Simulation summary

r2SCAN gives YCuGe (P63/mmc) a V$_{zz}$ at the Y nucleus of -1.04 ×10²¹ V/m², an yttrium electric field gradient (EFG) asymmetry parameter of 0.00, a V$_{zz}$ at the Cu nucleus of 6.97 ×10²¹ V/m², a copper electric field gradient (EFG) asymmetry parameter of 0.00, an unsigned quadrupole coupling constant (QCC) of Cu of 37.1 MHz and a highest NQR transition frequency for Cu of 18.5 MHz.

r2SCAN gives tetragonal Sr$_2$Ir$_4$InSb$_3$ (P$\bar{4}$m2, tetragonal) a V$_{zz}$ at the Sr nucleus of 2.61 ×10²¹ V/m², a strontium electric field gradient (EFG) asymmetry parameter of 0.26, an unsigned quadrupole coupling constant (QCC) of Sr of 19.3 MHz, a highest NQR transition frequency for Sr of 3.19 MHz, a V$_{zz}$ at the In nucleus of -5.64 ×10²¹ V/m² and an indium electric field gradient (EFG) asymmetry parameter of 0.00.

r2SCAN gives tetragonal PrNiSb$_2$ (P4/nmm, tetragonal) a V$_{zz}$ at the Ni nucleus of 0.63 ×10²¹ V/m², a nickel electric field gradient (EFG) asymmetry parameter of 0.00, an unsigned quadrupole coupling constant (QCC) of Ni of 2.45 MHz and a highest NQR transition frequency for Ni of 1.23 MHz.

r²SCAN+rVV10 gives trigonal W$_2$MoTe$_2$Se$_4$ (P3m1, trigonal) a V$_{zz}$ at the Mo nucleus of -3.36 ×10²¹ V/m², a molybdenum electric field gradient (EFG) asymmetry parameter of 0.00, an unsigned quadrupole coupling constant (QCC) of Mo of 1.79 MHz and a highest NQR transition frequency for Mo of 0.537 MHz.

r²SCAN+rVV10 predicts that triclinic C$_8$H$_{32}$Mg$_2$N$_2$O$_{24}$ (P$\bar{1}$, triclinic) has a V$_{zz}$ at the N nucleus of -9.80 ×10²¹ V/m², a nitrogen electric field gradient (EFG) asymmetry parameter of 0.37, an unsigned quadrupole coupling constant (QCC) of N of 4.84 MHz, a highest NQR transition frequency for N of 4.09 MHz, a V$_{zz}$ at the Mg nucleus of -0.39 ×10²¹ V/m² and a magnesium electric field gradient (EFG) asymmetry parameter of 0.20.

r2SCAN predicts that orthorhombic V$_2$Ru (Cmcm, orthorhombic) has a V$_{zz}$ at the Ru nucleus of 1.79 ×10²¹ V/m², a ruthenium electric field gradient (EFG) asymmetry parameter of 0.96, an unsigned quadrupole coupling constant (QCC) of Ru of 19.9 MHz and a highest NQR transition frequency for Ru of 5.30 MHz.

r2SCAN predicts that triclinic KRhHF$_6$ (P1, triclinic) has a V$_{zz}$ at the K nucleus of -1.28 ×10²¹ V/m², a potassium electric field gradient (EFG) asymmetry parameter of 0.09, an unsigned quadrupole coupling constant (QCC) of K of 1.87 MHz, a highest NQR transition frequency for K of 0.937 MHz, a V$_{zz}$ at the Rh nucleus of -18.6 ×10²¹ V/m² and a rhodium electric field gradient (EFG) asymmetry parameter of 0.54.

r2SCAN gives trigonal BaZr(AsO$_4$)$_2$ (P$\bar{3}$, trigonal) a V$_{zz}$ at the Ba nucleus of 0.71 ×10²¹ V/m², a barium electric field gradient (EFG) asymmetry parameter of 0.00, an unsigned quadrupole coupling constant (QCC) of Ba of 4.06 MHz, a highest NQR transition frequency for Ba of 2.03 MHz, a V$_{zz}$ at the Zr nucleus of -5.29 ×10²¹ V/m² and a zirconium electric field gradient (EFG) asymmetry parameter of 0.00.

r²SCAN+rVV10 predicts that orthorhombic ordered SnSe$_{0.75}$S$_{0.25}$ (Pmn2$_1$, orthorhombic) has a V$_{zz}$ at the S nucleus of -1.31 ×10²¹ V/m², a sulfur electric field gradient (EFG) asymmetry parameter of 0.89, an unsigned quadrupole coupling constant (QCC) of S of 2.20 MHz and a highest NQR transition frequency for S of 1.24 MHz.

r²SCAN+rVV10 gives monoclinic Pt$_2$RhS$_6$ (C2/m, monoclinic) a V$_{zz}$ at the Rh nucleus of 5.62 ×10²¹ V/m² and a rhodium electric field gradient (EFG) asymmetry parameter of 0.57.

r²SCAN+U predicts that Na2Ni(SO4)2·4H2O (P21/c) has a V$_{zz}$ at the Na nucleus of -0.64 ×10²¹ V/m², a sodium electric field gradient (EFG) asymmetry parameter of 0.29, an unsigned quadrupole coupling constant (QCC) of Na of 1.62 MHz, a highest NQR transition frequency for Na of 0.821 MHz, a V$_{zz}$ at the Ni nucleus of -2.36 ×10²¹ V/m² and a nickel electric field gradient (EFG) asymmetry parameter of 0.53.

r2SCAN predicts that tetragonal Zr$_2$AlSb$_3$ (P$\bar{4}$m2, tetragonal) has a V$_{zz}$ at the Zr nucleus of -1.61 ×10²¹ V/m², a zirconium electric field gradient (EFG) asymmetry parameter of 0.98, an unsigned quadrupole coupling constant (QCC) of Zr of 6.84 MHz, a highest NQR transition frequency for Zr of 1.82 MHz, a V$_{zz}$ at the Al nucleus of -3.57 ×10²¹ V/m² and an aluminum electric field gradient (EFG) asymmetry parameter of 0.00.

r2SCAN gives trigonal CsRh(SO$_4$)$_2$ (P$\bar{3}$, trigonal) a V$_{zz}$ at the S nucleus of -2.91 ×10²¹ V/m², a sulfur electric field gradient (EFG) asymmetry parameter of 0.00, an unsigned quadrupole coupling constant (QCC) of S of 4.88 MHz and a highest NQR transition frequency for S of 2.44 MHz.

r2SCAN gives orthorhombic TiCuGa (Imma, orthorhombic) a V$_{zz}$ at the Ti nucleus of 0.50 ×10²¹ V/m², a titanium electric field gradient (EFG) asymmetry parameter of 0.45, an unsigned quadrupole coupling constant (QCC) of Ti of 2.99 MHz, a highest NQR transition frequency for Ti of 0.628 MHz, a V$_{zz}$ at the Cu nucleus of -2.95 ×10²¹ V/m² and a copper electric field gradient (EFG) asymmetry parameter of 0.66.

r2SCAN gives Ti2NbV2B6 (Cmmm) a V$_{zz}$ at the Ti nucleus of 1.40 ×10²¹ V/m², a titanium electric field gradient (EFG) asymmetry parameter of 0.72, an unsigned quadrupole coupling constant (QCC) of Ti of 8.34 MHz, a highest NQR transition frequency for Ti of 1.69 MHz, a V$_{zz}$ at the Nb nucleus of 4.05 ×10²¹ V/m² and a niobium electric field gradient (EFG) asymmetry parameter of 0.12.

r2SCAN predicts that orthorhombic TaNiRuRh (Pmmm, orthorhombic) has a V$_{zz}$ at the Ta nucleus of -2.44 ×10²¹ V/m², a tantalum electric field gradient (EFG) asymmetry parameter of 0.56, an unsigned quadrupole coupling constant (QCC) of Ta of 187 MHz, a highest NQR transition frequency for Ta of 38.7 MHz, a V$_{zz}$ at the Ni nucleus of 0.36 ×10²¹ V/m² and a nickel electric field gradient (EFG) asymmetry parameter of 0.53.

r2SCAN gives orthorhombic barium carbodiimide (Pnma, orthorhombic) a V$_{zz}$ at the Ba nucleus of -7.39 ×10²¹ V/m², a barium electric field gradient (EFG) asymmetry parameter of 0.45, an unsigned quadrupole coupling constant (QCC) of Ba of 42.2 MHz, a highest NQR transition frequency for Ba of 21.8 MHz, a V$_{zz}$ at the C nucleus of -3.98 ×10²¹ V/m² and a carbon electric field gradient (EFG) asymmetry parameter of 0.03.

r2SCAN predicts that Mn3NiP2 (Pmc21) has a V$_{zz}$ at the Ni nucleus of 0.19 ×10²¹ V/m², a nickel electric field gradient (EFG) asymmetry parameter of 0.35, an unsigned quadrupole coupling constant (QCC) of Ni of 0.728 MHz and a highest NQR transition frequency for Ni of 0.371 MHz.

r²SCAN+rVV10 predicts that orthorhombic Fr$_2$HfS$_3$ (Cmcm, orthorhombic) has a V$_{zz}$ at the Fr nucleus of -12.2 ×10²¹ V/m², a francium electric field gradient (EFG) asymmetry parameter of 0.54, a V$_{zz}$ at the Hf nucleus of 9.68 ×10²¹ V/m², a hafnium electric field gradient (EFG) asymmetry parameter of 0.51, an unsigned quadrupole coupling constant (QCC) of Hf of 789 MHz and a highest NQR transition frequency for Hf of 164 MHz.

r2SCAN gives hexagonal BaSnGe$_3$O$_9$ (P$\bar{6}$c2, hexagonal) a V$_{zz}$ at the Ba nucleus of 13.9 ×10²¹ V/m², a barium electric field gradient (EFG) asymmetry parameter of 0.00, an unsigned quadrupole coupling constant (QCC) of Ba of 79.4 MHz, a highest NQR transition frequency for Ba of 39.7 MHz, a V$_{zz}$ at the Sn nucleus of -0.76 ×10²¹ V/m² and a tin electric field gradient (EFG) asymmetry parameter of 0.00.

r²SCAN+rVV10 gives trigonal HgInSeCl (P3m1, trigonal) a V$_{zz}$ at the In nucleus of -8.00 ×10²¹ V/m², an indium electric field gradient (EFG) asymmetry parameter of 0.00, an unsigned quadrupole coupling constant (QCC) of In of 149 MHz, a highest NQR transition frequency for In of 24.9 MHz, a V$_{zz}$ at the Se nucleus of -7.71 ×10²¹ V/m² and a selenium electric field gradient (EFG) asymmetry parameter of 0.00.

r2SCAN gives thermessaite (K$_2$Al(SO$_4$)F$_3$) a V$_{zz}$ at the K nucleus of -1.68 ×10²¹ V/m², a potassium electric field gradient (EFG) asymmetry parameter of 0.89, an unsigned quadrupole coupling constant (QCC) of K of 2.44 MHz, a highest NQR transition frequency for K of 1.37 MHz, a V$_{zz}$ at the Al nucleus of -2.49 ×10²¹ V/m² and an aluminum electric field gradient (EFG) asymmetry parameter of 0.46.

r2SCAN gives tetragonal SrAg$_6$Ge$_2$ (P4/mmm, tetragonal) a V$_{zz}$ at the Sr nucleus of 0.81 ×10²¹ V/m², a strontium electric field gradient (EFG) asymmetry parameter of 0.00, an unsigned quadrupole coupling constant (QCC) of Sr of 5.98 MHz, a highest NQR transition frequency for Sr of 0.997 MHz, a V$_{zz}$ at the Ge nucleus of 7.25 ×10²¹ V/m² and a germanium electric field gradient (EFG) asymmetry parameter of 0.00.

r2SCAN predicts that Ca2PdF6 (P42/mnm) has a V$_{zz}$ at the Ca nucleus of 2.49 ×10²¹ V/m², a calcium electric field gradient (EFG) asymmetry parameter of 0.37, an unsigned quadrupole coupling constant (QCC) of Ca of 2.45 MHz and a highest NQR transition frequency for Ca of 0.518 MHz.

r2SCAN gives tetragonal PbZrO$_4$ (I4$_1$/a, tetragonal) a V$_{zz}$ at the Pb nucleus of 22.9 ×10²¹ V/m², a lead electric field gradient (EFG) asymmetry parameter of 0.00, a V$_{zz}$ at the Zr nucleus of 3.25 ×10²¹ V/m², a zirconium electric field gradient (EFG) asymmetry parameter of 0.00, an unsigned quadrupole coupling constant (QCC) of Zr of 13.8 MHz and a highest NQR transition frequency for Zr of 4.15 MHz.

r2SCAN predicts that rhombohedral CaTiAs$_2$ (R$\bar{3}$m, rhombohedral) has a V$_{zz}$ at the Ca nucleus of -0.13 ×10²¹ V/m², a calcium electric field gradient (EFG) asymmetry parameter of 0.00, an unsigned quadrupole coupling constant (QCC) of Ca of 0.128 MHz, a highest NQR transition frequency for Ca of 0.028 MHz, a V$_{zz}$ at the Ti nucleus of -1.42 ×10²¹ V/m² and a titanium electric field gradient (EFG) asymmetry parameter of 0.00.

r2SCAN predicts that rhombohedral Hf$_2$V$_3$Mn (R$\bar{3}$m, rhombohedral) has a V$_{zz}$ at the Hf nucleus of 0.23 ×10²¹ V/m², a hafnium electric field gradient (EFG) asymmetry parameter of 0.00, an unsigned quadrupole coupling constant (QCC) of Hf of 18.8 MHz, a highest NQR transition frequency for Hf of 4.04 MHz, a V$_{zz}$ at the V nucleus of -0.88 ×10²¹ V/m² and a vanadium electric field gradient (EFG) asymmetry parameter of 0.35.

r2SCAN gives trigonal SrGa$_2$Ge$_2$ (P$\bar{3}$m1, trigonal) a V$_{zz}$ at the Sr nucleus of 0.15 ×10²¹ V/m², a strontium electric field gradient (EFG) asymmetry parameter of 0.00, an unsigned quadrupole coupling constant (QCC) of Sr of 1.11 MHz, a highest NQR transition frequency for Sr of 0.185 MHz, a V$_{zz}$ at the Ga nucleus of 2.71 ×10²¹ V/m² and a gallium electric field gradient (EFG) asymmetry parameter of 0.00.

r2SCAN gives tetragonal BaMnCoAs$_2$ (I$\bar{4}$m2, tetragonal) a V$_{zz}$ at the As nucleus of -6.11 ×10²¹ V/m², an arsenic electric field gradient (EFG) asymmetry parameter of 0.67, an unsigned quadrupole coupling constant (QCC) of As of 45.9 MHz and a highest NQR transition frequency for As of 24.6 MHz.

r2SCAN gives tetragonal YScPd$_2$ (P4/mmm, tetragonal) a V$_{zz}$ at the Y nucleus of -3.15 ×10²¹ V/m², an yttrium electric field gradient (EFG) asymmetry parameter of 0.00, a V$_{zz}$ at the Sc nucleus of 1.03 ×10²¹ V/m², a scandium electric field gradient (EFG) asymmetry parameter of 0.00, an unsigned quadrupole coupling constant (QCC) of Sc of 5.47 MHz and a highest NQR transition frequency for Sc of 1.17 MHz.

r2SCAN predicts that tetragonal YGe$_2$NbO$_8$ (I$\bar{4}$m2, tetragonal) has a V$_{zz}$ at the Y nucleus of 11.3 ×10²¹ V/m², an yttrium electric field gradient (EFG) asymmetry parameter of 0.00, a V$_{zz}$ at the Nb nucleus of -0.78 ×10²¹ V/m², a niobium electric field gradient (EFG) asymmetry parameter of 0.00, an unsigned quadrupole coupling constant (QCC) of Nb of 6.04 MHz and a highest NQR transition frequency for Nb of 1.01 MHz.

r2SCAN predicts that tetragonal SrPt$_2$Al$_9$ (I4$_1$/amd, tetragonal) has a V$_{zz}$ at the Sr nucleus of -0.52 ×10²¹ V/m², a strontium electric field gradient (EFG) asymmetry parameter of 0.00, an unsigned quadrupole coupling constant (QCC) of Sr of 3.84 MHz and a highest NQR transition frequency for Sr of 0.639 MHz.